DFT results

H2 Na1 P1 Se2 in No. 12 by r²SCAN + spin-orbit coupling → valence spin splitting 0.00 meV, valence spin splitting coefficient α 0.00 eV Å, conduction spin splitting 0.00 meV, conduction spin splitting coefficient α 0.00 eV Å
GeTa2O6 in Cc by r²SCAN + spin-orbit coupling → valence spin splitting 4 meV, conduction spin splitting 54 meV
C18H15NO5 in Cc by r²SCAN + spin-orbit coupling → valence spin splitting 0.00 meV, conduction spin splitting 0.00 meV
C7H3NF2 in No. 2 by r²SCAN + spin-orbit coupling → valence spin splitting 0.00 meV, valence spin splitting coefficient α 0.00 eV Å, conduction spin splitting 0.00 meV, conduction spin splitting coefficient α 0.00 eV Å
B1 Ga1 H5 N1 O9 P2 in No. 14 by r²SCAN + spin-orbit coupling → valence spin splitting 0.00 meV, valence spin splitting coefficient α 0.00 eV Å, conduction spin splitting 0.00 meV, conduction spin splitting coefficient α 0.00 eV Å
Bi1 F11 Pd2 in No. 140 by r²SCAN + spin-orbit coupling → valence spin splitting 0.00 meV, valence spin splitting coefficient α 0.00 eV Å, conduction spin splitting 0.00 meV, conduction spin splitting coefficient α 0.00 eV Å
Li6 Ni2 O7 in No. 2 by r²SCAN + spin-orbit coupling → valence spin splitting 0.00 meV, valence spin splitting coefficient α 0.00 eV Å, conduction spin splitting 0.00 meV, conduction spin splitting coefficient α 0.00 eV Å
La3 Mo1 N5 in No. 140 by r²SCAN + spin-orbit coupling → valence spin splitting 0.00 meV, valence spin splitting coefficient α 0.00 eV Å, conduction spin splitting 0.00 meV, conduction spin splitting coefficient α 0.00 eV Å
C7H9NO2 in P-1 by r²SCAN + spin-orbit coupling → valence spin splitting 0.00 meV, valence spin splitting coefficient α 0.00 eV Å, conduction spin splitting 0.00 meV, conduction spin splitting coefficient α 0.00 eV Å
Ag1 Ga1 S4 Zn2 in No. 121 by r²SCAN + spin-orbit coupling → valence spin splitting 0.00 meV, conduction spin splitting 0.00 meV
Cl9 Nb2 S4 Tl5 in No. 71 by r²SCAN + spin-orbit coupling → valence spin splitting 0.00 meV, valence spin splitting coefficient α 0.00 eV Å, conduction spin splitting 0.00 meV, conduction spin splitting coefficient α 0.00 eV Å
ThGeS4 in I41/amd by r²SCAN + spin-orbit coupling → valence spin splitting 0.00 meV, valence spin splitting coefficient α 0.00 eV Å, conduction spin splitting 0.00 meV, conduction spin splitting coefficient α 0.00 eV Å
CsNaSiS3 in P-1 by r²SCAN + spin-orbit coupling → valence spin splitting 0.00 meV, valence spin splitting coefficient α 0.00 eV Å, conduction spin splitting 0.00 meV, conduction spin splitting coefficient α 0.00 eV Å
Al1 Bi3 Te6 in No. 36 by r²SCAN + spin-orbit coupling → valence spin splitting 69 meV, valence spin splitting coefficient α 1.0 eV Å, conduction spin splitting 79 meV, conduction spin splitting coefficient α 1.2 eV Å
C21H40N8O11 in No. 1 by r²SCAN + spin-orbit coupling → valence spin splitting 0.00 meV, conduction spin splitting 0.00 meV
As2 Bi1 Li1 O7 in No. 5 by r²SCAN + spin-orbit coupling → valence spin splitting 3 meV, conduction spin splitting 79 meV, conduction spin splitting coefficient α 0.55 eV Å
Al1 O4 Rb1 Si1 in No. 173 by r²SCAN + spin-orbit coupling → valence spin splitting 12 meV, conduction spin splitting 0.00 meV
KNbTeO6 in Ima2 by r²SCAN + spin-orbit coupling → valence spin splitting 0.00 meV, conduction spin splitting 0.00 meV, conduction spin splitting coefficient α 0.06 eV Å
Cl6 Cs1 Rb1 Sn1 in No. 149 by r²SCAN + spin-orbit coupling → valence spin splitting 25 meV, conduction spin splitting 0.00 meV
F8 Hg1 Na2 Pb1 in No. 10 by r²SCAN + spin-orbit coupling → valence spin splitting 0.00 meV, valence spin splitting coefficient α 0.00 eV Å, conduction spin splitting 0.00 meV, conduction spin splitting coefficient α 0.00 eV Å
Cl3 Re6 Se8 Tl1 in No. 2 by r²SCAN + spin-orbit coupling → valence spin splitting 0.00 meV, valence spin splitting coefficient α 0.00 eV Å, conduction spin splitting 0.00 meV, conduction spin splitting coefficient α 0.00 eV Å
Cl6 K3 Sc1 in No. 14 by r²SCAN + spin-orbit coupling → valence spin splitting 0.00 meV, valence spin splitting coefficient α 0.00 eV Å, conduction spin splitting 0.00 meV, conduction spin splitting coefficient α 0.00 eV Å
Al1 As2 Fr2 Li1 in No. 72 by r²SCAN + spin-orbit coupling → valence spin splitting 0.00 meV, valence spin splitting coefficient α 0.00 eV Å, conduction spin splitting 0.00 meV, conduction spin splitting coefficient α 0.00 eV Å
Br3 Cu1 Sn1 in No. 12 by r²SCAN + spin-orbit coupling → valence spin splitting 0.00 meV, valence spin splitting coefficient α 0.00 eV Å, conduction spin splitting 0.00 meV, conduction spin splitting coefficient α 0.00 eV Å
Ba1 Br5 Cs1 Li2 in No. 123 by r²SCAN + spin-orbit coupling → valence spin splitting 0.00 meV, valence spin splitting coefficient α 0.00 eV Å, conduction spin splitting 0.00 meV, conduction spin splitting coefficient α 0.00 eV Å
CdZnO2 in P3m1 by r²SCAN + spin-orbit coupling → valence spin splitting 0.00 meV, conduction spin splitting 0.00 meV, conduction spin splitting coefficient α 0.07 eV Å
F8 Ir1 Na2 Tl1 in No. 65 by r²SCAN + spin-orbit coupling → valence spin splitting 0.00 meV, valence spin splitting coefficient α 0.00 eV Å, conduction spin splitting 0.00 meV, conduction spin splitting coefficient α 0.00 eV Å
Cu(CO)(HSO4) in No. 14 by r²SCAN + spin-orbit coupling → valence spin splitting 0.00 meV, valence spin splitting coefficient α 0.00 eV Å, conduction spin splitting 0.00 meV, conduction spin splitting coefficient α 0.00 eV Å
C9H7N3OS in No. 2 by r²SCAN + spin-orbit coupling → valence spin splitting 0.00 meV, valence spin splitting coefficient α 0.00 eV Å, conduction spin splitting 0.00 meV, conduction spin splitting coefficient α 0.00 eV Å
C2H12Cl4N6Zn in No. 2 by r²SCAN + spin-orbit coupling → valence spin splitting 0.00 meV, valence spin splitting coefficient α 0.00 eV Å, conduction spin splitting 0.00 meV, conduction spin splitting coefficient α 0.00 eV Å
Ge1 Li1 Sb1 Se3 in No. 156 by r²SCAN + spin-orbit coupling → valence spin splitting 75 meV, conduction spin splitting 48 meV, conduction spin splitting coefficient α 0.88 eV Å
Na2 O6 Si1 U1 in No. 84 by r²SCAN + spin-orbit coupling → valence spin splitting 0.00 meV, valence spin splitting coefficient α 0.00 eV Å, conduction spin splitting 0.00 meV, conduction spin splitting coefficient α 0.00 eV Å